Calculated properties

Y6S5 (C2/m) by r2SCAN → real part of the dielectric function at 633 nm -10, imaginary part of the dielectric constant at a wavelength of 633 nm 9.0
hexagonal Nb4SnC2Te (P-6m2, No. 187) by r2SCAN → real part of the dielectric function at 633 nm -5.2, imaginary part of the dielectric constant at a wavelength of 633 nm 21
orthorhombic Tc2Ru5Ir (Amm2, No. 38) by r2SCAN → real part of the dielectric function at 633 nm 17, imaginary part of the dielectric constant at a wavelength of 633 nm 48
Ca2ZnGa7 (P-4m2) by r2SCAN → real part of the dielectric function at 633 nm 10, imaginary part of the dielectric constant at a wavelength of 633 nm 33
tetragonal Ca2Cu3AgGe4 (P-4m2, No. 115) by r2SCAN → real part of the dielectric function at 633 nm -11, imaginary part of the dielectric constant at a wavelength of 633 nm 8.5
IrZnGa2 (Cmcm) by r2SCAN → real part of the dielectric function at 633 nm 4.4, imaginary part of the dielectric constant at a wavelength of 633 nm 17
hexagonal La3SnN (P63/mmc, No. 194) by r2SCAN+rVV10 → real part of the dielectric function at 633 nm 2.7, imaginary part of the dielectric constant at a wavelength of 633 nm 12
orthorhombic La4Pd3Al (Pmm2, No. 25) by r2SCAN → real part of the dielectric function at 633 nm -3.8, imaginary part of the dielectric constant at a wavelength of 633 nm 15
hexagonal Y10Sn3As3 (P-62m, No. 189) by r2SCAN → real part of the dielectric function at 633 nm 5.3, imaginary part of the dielectric constant at a wavelength of 633 nm 16
monoclinic PtBi4 (C2/c, No. 15) by r2SCAN+rVV10 → real part of the dielectric function at 633 nm -0.93, imaginary part of the dielectric constant at a wavelength of 633 nm 25
trigonal ordered LaNi2In0.5Ga0.5 (P-3m1, No. 164) by r2SCAN → real part of the dielectric function at 633 nm -3.7, imaginary part of the dielectric constant at a wavelength of 633 nm 19
tetragonal Zr3Cu4 (I4/mmm, No. 139) by r2SCAN → real part of the dielectric function at 633 nm 3.9, imaginary part of the dielectric constant at a wavelength of 633 nm 26